Formula & Space group & Theory & Remark & E$_{onset}$ (direct absorption, α = 1/μm) [eV] & Computed onset energy in excess of the band gap E$_{g}$ [eV] & E$_{onset}$ (direct absorption, α = 10/μm) [eV] & α$_{direct}$ at λ = 589 nm [per μm] & Ideal solar cell efficiency for a 0.5 μm thick absorber with direct absorption only [%] \\
\hline
RaSi4O9 & P-6c2 & r2SCAN shifted to the HSE06 gap & - & 7.49 & 1.43 & 8.76 & 0.00 & 0.0 \\
SrLaFeSnO6 & Pc & r2SCAN+U shifted to the HSE06 gap & - & 3.90 & 0.10 & 4.48 & 0.00 & 0.1 \\
K$_{2}$LiTmCl$_{6}$ & P2$_{1}$/c & r2SCAN+rVV10 shifted to the HSE06 gap & 4f levels left out & 7.05 & 0.06 & 7.14 & 0.00 & 0.0 \\
Li2NiP2S6 & P312 & r2SCAN shifted to the HSE06 gap & - & 3.01 & 0.20 & 3.42 & 0.00 & 4.7 \\
Sc$_{2}$S$_{3}$ & R$\bar{3}$c & r2SCAN shifted to the HSE06 gap & - & 2.85 & 0.26 & 3.10 & 0.00 & 5.8 \\
K2ZnCr2O8·2H2O & C2/c & r2SCAN shifted to the HSE06 gap & - & 4.29 & 0.13 & 4.35 & 0.00 & 0.0 \\
CaHAt$_{2}$ & P$\bar{1}$ & r2SCAN shifted to the HSE06 gap with spin–orbit coupling & - & 3.79 & 0.29 & 4.14 & 0.00 & 0.5 \\
C15H12Cl2N2O2 & P-1 & r2SCAN+rVV10 shifted to the HSE06 gap & - & 3.47 & 0.00 & 3.50 & 0.00 & 1.4 \\
Fr$_{3}$LaNb$_{2}$O$_{8}$ & P$\bar{3}$m1 & r2SCAN shifted to the HSE06 gap & - & 5.89 & 0.25 & 6.22 & 0.00 & 0.0 \\
CaPdCl6 & P-31c & r2SCAN+rVV10 shifted to the HSE06 gap & - & 2.91 & 0.13 & 3.01 & 0.00 & 5.5 \\
NaCaMnO$_{4}$ & Cmcm & r2SCAN+U shifted to the HSE06 gap & - & 3.75 & 0.17 & 3.79 & 0.00 & 0.4 \\
ZnNiTe$_{3}$O$_{8}$ & C2 & r2SCAN+U shifted to the HSE06 gap & - & 4.62 & 0.13 & 4.80 & 0.00 & 0.0 \\
LaHfTa3O11 & C2 & r2SCAN shifted to the HSE06 gap & - & 5.23 & 0.23 & 5.50 & 0.00 & 0.0 \\
Ba$_{2}$LaNbO$_{6}$ & C2/m & r2SCAN shifted to the HSE06 gap & - & 4.87 & 0.29 & 5.41 & 0.00 & 0.0 \\
Mg$_{2}$FeI$_{6}$ & C2/m & r2SCAN+U+rVV10 shifted to the HSE06 gap & - & 3.36 & 0.07 & 4.67 & 0.00 & 1.8 \\
Cs$_{4}$La$_{3}$BiS$_{8}$ & R$\bar{3}$m & r2SCAN shifted to the HSE06 gap with spin–orbit coupling & - & 3.05 & 0.23 & 3.15 & 0.00 & 3.6 \\